formula; symmetry; method; unit cell volume (Z = 4) [Å³]; volume per atom [Å³]
Hg2MgS3; No. 9; PET-OMat-S (machine-learned potential); 613.4; 25.56